crystal	space group	theory	remark	energy of mixing from Be and Mg in the P63/mmc structure [meV/atom]
hexagonal Be$_7$Mg	#187	GGA-PBEsol	doubtful: the cell and its end members may not have kept one structure	255.8